compound & space group & functional & result \\
\hline
Cu2MnSnSe3S & Cm & DFT-r2SCAN & magnitude of C$_{Q}$(Mn) 12.1 MHz; max. NQR freq. (Mn) 3.60 MHz; V$_{zz}$(Sn) 1.83 ×10²¹ V/m²; η of the EFG at Sn 0.18; V$_{zz}$(S) 10.5 ×10²¹ V/m²; η of the EFG at S 0.06 \\
CsBr2Cl6 & C2/c & r2SCAN+rVV10 & magnitude of C$_{Q}$(Br) 857 MHz; max. NQR freq. (Br) 429 MHz \\
Zr2NiN & Cmcm & DFT-r2SCAN & magnitude of C$_{Q}$(N) 1.09 MHz; max. NQR freq. (N) 0.847 MHz \\
Ta$_{2}$Fe$_{6}$B & I4/mmm & DFT-r2SCAN & magnitude of C$_{Q}$(B) 0.149 MHz; max. NQR freq. (B) 0.075 MHz \\
K$_{2}$CaPbCl$_{6}$ & P2$_{1}$/c & r2SCAN+rVV10 & magnitude of C$_{Q}$(Ca) 0.344 MHz; max. NQR freq. (Ca) 0.072 MHz; V$_{zz}$(Pb) -2.69 ×10²¹ V/m²; η of the EFG at Pb 0.51 \\
CsKSnS$_{3}$ & C2/m & r2SCAN+rVV10 & magnitude of C$_{Q}$(K) 1.19 MHz; max. NQR freq. (K) 0.621 MHz; V$_{zz}$(Sn) -14.5 ×10²¹ V/m²; η of the EFG at Sn 0.93 \\
CaNiAl$_{2}$ & Cmcm & DFT-r2SCAN & magnitude of C$_{Q}$(Ni) 8.63 MHz; max. NQR freq. (Ni) 4.71 MHz; V$_{zz}$(Al) 2.73 ×10²¹ V/m²; η of the EFG at Al 0.07; magnitude of C$_{Q}$(Al) 9.69 MHz; max. NQR freq. (Al) 2.90 MHz \\
Sc2Rh5ZnB2 & P4/mbm & DFT-r2SCAN & magnitude of C$_{Q}$(Zn) 5.66 MHz; max. NQR freq. (Zn) 1.70 MHz; V$_{zz}$(B) 0.31 ×10²¹ V/m²; η of the EFG at B 0.25; magnitude of C$_{Q}$(B) 0.300 MHz; max. NQR freq. (B) 0.152 MHz \\
NaAuIn$_{2}$ & Cmcm & DFT-r2SCAN & magnitude of C$_{Q}$(In) 90.0 MHz; max. NQR freq. (In) 14.6 MHz \\
Ba2SrMg2In2 & R-3m & DFT-r2SCAN & magnitude of C$_{Q}$(Sr) 10.1 MHz; max. NQR freq. (Sr) 1.68 MHz; V$_{zz}$(Mg) 1.99 ×10²¹ V/m²; η of the EFG at Mg 0.00; magnitude of C$_{Q}$(Mg) 9.58 MHz; max. NQR freq. (Mg) 2.87 MHz \\
CrPd$_{6}$Sb & P4/mmm & DFT-r2SCAN & magnitude of C$_{Q}$(Sb) 4.81 MHz; max. NQR freq. (Sb) 1.44 MHz \\
NH$_{4}$VO$_{3}$ & Pbcm & r2SCAN+rVV10 & magnitude of C$_{Q}$(V) 3.58 MHz; max. NQR freq. (V) 0.728 MHz \\
LaMg$_{2}$P$_{2}$ & P$\bar{3}$m1 & DFT-r2SCAN & magnitude of C$_{Q}$(Mg) 0.221 MHz; max. NQR freq. (Mg) 0.066 MHz; V$_{zz}$(P) -0.17 ×10²¹ V/m²; η of the EFG at P 0.00 \\
BaCuF$_{5}$ & Immm & DFT-r2SCAN & magnitude of C$_{Q}$(Cu) 160 MHz; max. NQR freq. (Cu) 80.1 MHz \\
Zn$_{4}$Al & I4/m & DFT-r2SCAN & magnitude of C$_{Q}$(Al) 0.179 MHz; max. NQR freq. (Al) 0.054 MHz \\
C$_{14}$H$_{15}$BrO$_{4}$S & P$\bar{1}$ & r2SCAN+rVV10 & magnitude of C$_{Q}$(Br) 547 MHz; max. NQR freq. (Br) 274 MHz \\